Simulation summary

* trigonal zirconium tungstate in P3̄m1, n-type conduction: HSE06 + SOC maximum power factor divided by relaxation time at 300 K 9.4 ×10¹⁰ W/(m K² s), maximum power factor divided by relaxation time at 600 K 28 ×10¹⁰ W/(m K² s), maximum power factor divided by relaxation time at 900 K 46 ×10¹⁰ W/(m K² s)
* orthorhombic SrLa₂O₄ in Cmcm, n-type conduction: r2SCAN + SOC maximum power factor divided by relaxation time at 300 K 4.5 ×10¹⁰ W/(m K² s), maximum power factor divided by relaxation time at 600 K 12 ×10¹⁰ W/(m K² s), maximum power factor divided by relaxation time at 900 K 21 ×10¹⁰ W/(m K² s)
* trigonal Ag₂Sc₂TiS₆ in P3̄1m, p-type transport: HSE06 + SOC maximum power factor divided by relaxation time at 300 K 28 ×10¹⁰ W/(m K² s), maximum power factor divided by relaxation time at 600 K 63 ×10¹⁰ W/(m K² s), maximum power factor divided by relaxation time at 900 K 92 ×10¹⁰ W/(m K² s)
* tetragonal SrTiN₂ in P4/nmm, n-type conduction: r2SCAN + SOC (remark: The undoped crystal's own electrons and holes change the coefficient by 10 μV/K or more up to 10¹⁸ per cm³ at 900 K, and the second set's often at heavier doping and lower temperature too. Those values hang on the gap, and on giving electrons and holes the same relaxation time. r2SCAN usually makes a gap too narrow. HSE06 gives these bands a gap of 1.94 eV) maximum power factor divided by relaxation time at 300 K 7.2 ×10¹⁰ W/(m K² s), maximum power factor divided by relaxation time at 600 K 14 ×10¹⁰ W/(m K² s), maximum power factor divided by relaxation time at 900 K 19 ×10¹⁰ W/(m K² s)